DFT results

formula, symmetry, system, functional, remark, result, measured
La5Rh4Si10, P4/mbm, -, r2SCAN, -, La 5d projected DOS at the Fermi level (states/eV per La atom) 0.53; La 4f projected DOS at the Fermi level (states/eV per La atom) 0.080; Rh 4d projected DOS at the Fermi level (states/eV per Rh atom) 0.44; Si 3p projected DOS at the Fermi level (states/eV per Si atom) 0.34, -
triclinic RbMnO2, "P-1, No. 2", -, r2SCAN+U, -, "bulk-to-shear modulus ratio 2.46; longitudinal speed of sound 4.39 km/s; transverse speed of sound 2.26 km/s; mean sound speed 2.53 km/s; Debye temperature 291 K; κL,min 0.74 W/mK", -
rhombohedral CaBiO3, "R-3, No. 148", -, r2SCAN, -, a 5.958 Å; c lattice constant 14.75 Å; theoretical density 6.528 g cm⁻³; avg. NN distance rNN 2.187 Å, -
tetragonal CaScIn2, "P4/mmm, No. 123", -, r2SCAN, -, bulk resistivity times mean free path along the axis where the product is largest 40.1 ×10⁻¹⁶ Ω m², -
trigonal SrRuSbO6, "P312, No. 149", -, r2SCAN, -, F_vib(50 K) 68 meV/atom; F_vib(100 K) 67 meV/atom; F_vib(200 K) 57 meV/atom; F_vib(298 K) 41 meV/atom; F_vib(600 K) -45 meV/atom; F_vib(1000 K) -215 meV/atom, -
triclinic C15H9Cl2NO3, "P-1, No. 2", -, r2SCAN+rVV10, -, mean net atomic charge of C from Bader analysis 0.09 e; mean net atomic charge of H from Bader analysis 0.10 e; mean net atomic charge of O from Bader analysis -0.72 e; mean net atomic charge of N from Bader analysis 0.37 e; mean net atomic charge of Cl from Bader analysis -0.22 e, -
monoclinic Sc3Hf2TaN6, "C2/m, No. 12", -, r2SCAN, -, Hf–N nearest-neighbor distance 2.22 Å; Ta–N nearest-neighbor distance 2.22 Å; Sc–N nearest-neighbor distance 2.25 Å, -
monoclinic ZnMnTi(PO4)3, "Cc, No. 9", -, r2SCAN+U, -, P 3p PDOS per atom integrated over occupied states 1.0; occupied P 3p band center relative to the valence band maximum -6.30 eV; O 2p PDOS per atom integrated over occupied states 5.1; occupied O 2p band center relative to the valence band maximum -4.09 eV, -
cubic MgSc2O4, "Fd-3m, No. 227", -, r2SCAN, -, average longitudinal optical (LO) phonon energy 83 meV, -
trigonal CsCaNpBr6, "P-31c, No. 163", -, r2SCAN+rVV10, -, cell volume per atom 40.9 A^3/atom, -
monoclinic Ca2TiVO6, "C2/m, No. 12", -, HSE06, -, magnitude of the largest V magnetic moment within atomic spheres 0.76 μB, -
tetragonal neodymium oxychloride, "P4/nmm, No. 129", point defect Cl_O, HSE06, further charges may be stable; 4f levels left out, (1+/0) CTL above the VBM 5.76 eV; (1+/0) CTL below the CBM 0.31 eV, -
rock salt nickel monoxide, -, -, HSE06, -, theoretical band gap Eg 4.59 eV, "band gap 4.0 eV (NaCl type, approximate experimental value)"
orthorhombic Rb2CuClF3, "Aea2, No. 41", -, HSE06, -, theoretical band gap Eg 4.60 eV, -
(10-12)-oriented trigonal ordered Ba0.5Sr0.5Ge2 surface, "P-3m1, No. 164", -, r2SCAN, -, E_vac − EF 3.19 eV, -
rock-salt HfC, Fm-3m, "(110) surface, ending in half a plane of HfC over HfC", r2SCAN, -, E_surf 2.87 J m-2, "HfC (phase not stated): mean surface energy 2.13 J/m² (1723 K, multiphase equilibrium)"
tetragonal TaFeIr2, "P4/mmm, No. 123", -, r2SCAN, -, volume-normalized absorption cross section of a small nanosphere in water (400–700 nm) 7.0 μm²/μm³; volume-normalized absorption cross section of a small nanosphere in water (700–1350 nm) 4.1 μm²/μm³, -
orthorhombic MnSbO4, "Pnc2, No. 30", -, HSE06, -, theoretical band gap Eg 1.78 eV, -
tetragonal HfSe, "I41md, No. 109", -, LDA, -, lowest Γ-point phonon frequency excluding acoustic modes (imaginary reported as negative) 112.2 1/cm, -
monoclinic La6SbAs2P3, "C2/m, No. 12", -, r2SCAN+rVV10, -, solar absorptance of an opaque sample 65 %; visible transmittance T_vis at a film thickness of 10 nm 48 %; bandwidth of hyperbolic dispersion 0.00 eV; absorptive part ε2 of the interband dielectric function averaged from 800 to 2500 nm 9.8, -
orthorhombic MnGa2WO8, "Cmmm, No. 65", -, r2SCAN+U, -, u_rms(Mn) along a at 298 K 0.050 Å; r.m.s. amplitude of vibration of manganese parallel to the b axis at 298 K 0.066 Å; rms vibrational amplitude of manganese in the c direction at 298 K 0.052 Å; u_rms(Ga) along a at 298 K 0.059 Å; r.m.s. amplitude of vibration of gallium parallel to the b axis at 298 K 0.097 Å; rms vibrational amplitude of gallium in the c direction at 298 K 0.051 Å, -
monoclinic NiRuP4, "P2/m, No. 10", -, r2SCAN, -, cell volume per atom 14.3 A^3/atom, -
monoclinic Sr2ScHfAs4, "P2/m, No. 10", -, r2SCAN+rVV10, -, DOS at the Fermi level (SOC included) 0.31 per eV per atom, -
orthorhombic ordered W0.0625Mo0.9375, "Cmmm, No. 65", -, r2SCAN, -, W 5d projected DOS at the Fermi level (states/eV per W atom) 0.38; Mo 4d projected DOS at the Fermi level (states/eV per Mo atom) 0.47, -
tetragonal Zr6MoZn, "I4/mmm, No. 139", -, r2SCAN, -, wavelength of the reflectance dip 460 nm; reflectivity at the dip 53 %, -
orthorhombic Ga2O(CN2)2, "Cmc21, No. 36", -, r2SCAN+rVV10, -, net magnetization 0.00 Bohr magnetons per atom, -
SnRuS, P21/c, -, r2SCAN, -, theoretical band gap Eg 0.00 eV, -
tetragonal ZrPt2, "I4/mmm, No. 139", -, r2SCAN, -, intraband plasma frequency 4.37 eV; RMS Fermi velocity 5.13 ×10⁵ m/s; product of electrical resistivity ρ and carrier mean free path λ 14.9 ×10⁻¹⁶ Ω m²; lowest plasma frequency ωp 3.95 eV; largest intraband plasma frequency 4.56 eV; best-axis ρλ 14.3 ×10⁻¹⁶ Ω m², -
orthorhombic Ba2Co4Ge3As, "Amm2, No. 38", -, r2SCAN, -, intraband plasma frequency 2.27 eV; RMS Fermi velocity 3.97 ×10⁵ m/s; product of electrical resistivity ρ and carrier mean free path λ 39.0 ×10⁻¹⁶ Ω m²; lowest plasma frequency ωp 1.29 eV; largest intraband plasma frequency 2.91 eV; best-axis ρλ 25.5 ×10⁻¹⁶ Ω m², -
monoclinic Sr2Ir2GaSn3, "Cm, No. 8", -, r2SCAN, -, volume-normalized absorption cross section of a small nanosphere in water (400–700 nm) 20 μm²/μm³; volume-normalized absorption cross section of a small nanosphere in water (700–1350 nm) 7.1 μm²/μm³, -
trigonal ZnPtF6, "P-31c, No. 163", -, HSE06, -, theoretical minimum vertical gap between the valence and conduction bands 4.35 eV; theoretical E_gap with SO coupling 4.15 eV; theoretical lowest direct bandgap including spin-orbit interaction 4.24 eV, -
rhombohedral Y8BiSb3Te4, "R-3m, No. 166", -, r2SCAN+rVV10, -, mean net atomic charge of Y from Bader analysis 1.69 e; mean net atomic charge of Bi from Bader analysis -1.77 e; mean net atomic charge of Sb from Bader analysis -1.89 e; mean net atomic charge of Te from Bader analysis -1.52 e, -